When GaTi3C2 MAX phase is calculated with r2SCAN with spin–orbit coupling (remark: The undoped crystal's own electrons and holes change the coefficient by 10 μV/K or more up to 10²¹ per cm³ at 300 K, up to 10²¹ at 600 K and up to 10²¹ at 900 K, and the second set's often at heavier doping and lower temperature too. Those values hang on the overlap, and on giving electrons and holes the same relaxation time. r2SCAN can close a real gap. HSE06 gives these bands no gap), the undoped Seebeck coefficient (a, 300 K) is 13 μV/K, the undoped Seebeck coefficient (a, 600 K) is 22 μV/K and the undoped Seebeck coefficient (a, 900 K) is 29 μV/K. When hexagonal Zr2V (space group P6/mmm) is calculated with SOGGA, the net moment is 0.40 μB/atom.